Computed values

Rb3NaZn2F8 (space group P-3m1)
functional: r²SCAN
conventional cell volume: 242.3 Å³
number of formula units Z: 1
volume per atom: 17.31 Å³

Fe7Ir (space group P-6m2)
functional: r²SCAN
conventional cell volume (Z = 1): 100.6 Å³

Bi3CuSiSe7 (space group P63)
functional: PBEsol
unit cell volume (Z = 2): 588.7 Å³
volume per atom: 24.53 Å³

PbHgSe2 (space group Pnma)
functional: PBEsol
unit cell volume: 430.3 Å³
number of atoms in the cell: 16